| crystal | space group | system | theory | remark | result |
|---|---|---|---|---|---|
| SnAt2 | - | In substituting for Sn in a sheet, 1 in 12 | DFT (r2SCAN) | - | a 4.592 angstrom; z_max − z_min of the atomic positions 3.866 angstrom; average bond length at the dopant site (6 nearest neighbors) 3.244 angstrom; relative change in area per atom -0.232 % |
| GaIn2N5Y2 | R-3m, No. 166 | -1.5% biaxial strain in the (10-10) plane | hybrid DFT (HSE06) | - | a 3.353 angstrom; unit cell dimension c 38.85 angstrom; crystallographic density Dx 7.320 g/cm^3; average nearest-neighbor distance ⟨dNN⟩ 2.276 angstrom; d_min(N–first shell) 2.185 angstrom; distance from nitrogen to the furthest atom in its first coordination sphere 2.372 angstrom |
| Co2V | C2/m, No. 12 | - | DFT (r2SCAN) | doubtful | a 4.405 angstrom; b 7.576 angstrom; unit cell dimension c 2.502 angstrom; crystallographic density Dx 8.159 g/cm^3; average nearest-neighbor distance ⟨dNN⟩ 2.494 angstrom; average distance from Co to its 12 nearest neighbors 2.528 angstrom |
| CaPt6B2 | P6/mmm | - | DFT (r2SCAN) | - | a 5.561 angstrom; unit cell dimension c 5.486 angstrom; crystallographic density Dx 13.93 g/cm^3; average nearest-neighbor distance ⟨dNN⟩ 2.238 angstrom; shortest nearest-neighbor distance 2.133 angstrom |
| Al4CdP4Te | R3m, No. 160 | -1% uniaxial strain along [11-20] | DFT (r2SCAN) | - | a 3.962 angstrom; unit cell dimension c 50.35 angstrom; crystallographic density Dx 3.457 g/cm^3; average nearest-neighbor distance ⟨dNN⟩ 2.419 angstrom; d_min(P–first shell) 2.384 angstrom; distance from phosphorus to the furthest atom in its first coordination sphere 2.484 angstrom |
| Cl2TeZn2 | C2/m, No. 12 | - | r²SCAN+D3(BJ) | - | a 7.300 angstrom; b 3.628 angstrom; unit cell dimension c 9.066 angstrom; crystallographic density Dx 4.589 g/cm^3; average distance from Te to its 6 nearest neighbors 2.811 angstrom |
| B5BaKO9 | P2_1/c, No. 14 | - | optB88-vdW | - | a 6.710 angstrom; b 14.485 angstrom; unit cell dimension c 8.393 angstrom; angle β between lattice vectors a and c 104.80 deg |
| C3Ge3Si8Sn2 | Pm, No. 6 | at 1.5 GPa | DFT (r2SCAN) | - | a 6.424 angstrom; b 3.639 angstrom; unit cell dimension c 12.26 angstrom; crystallographic density Dx 4.208 g/cm^3; average nearest-neighbor distance ⟨dNN⟩ 2.134 angstrom; d_min(Sn–first shell) 2.195 angstrom |
| Ga3Ge2O10Pr3S3 | P-62c, No. 190 | - | HSE06+D3 | - | a 10.009 angstrom; unit cell dimension c 7.345 angstrom |
| In2Na2S6Si | Cc, No. 9 | - | vdW-DF-cx | - | a 12.028 angstrom; b 7.838 angstrom; unit cell dimension c 12.189 angstrom; angle β between lattice vectors a and c 108.36 deg |
| Mo2S8TaTi | P-6m2, No. 187 | - | r²SCAN+rVV10 | - | a 3.249 angstrom; unit cell dimension c 24.61 angstrom |
| Fe3RuTi4 | I4/mmm, No. 139 | - | DFT (r2SCAN) | - | a 4.209 angstrom; unit cell dimension c 23.83 angstrom; crystallographic density Dx 7.238 g/cm^3; average nearest-neighbor distance ⟨dNN⟩ 2.569 angstrom; d_min(Fe–first shell) 2.558 angstrom; distance from iron to the furthest atom in its first coordination sphere 2.593 angstrom |